First-principles data

tetragonal AlCdMgLiTe4 (I-4, no. 82), light: 450, lifetime: 1, gap: HSE06, bands: semilocal / HSE06, with r²SCAN's spin-orbit correction / calculated bandgap of the PV cell absorber: 2.56 eV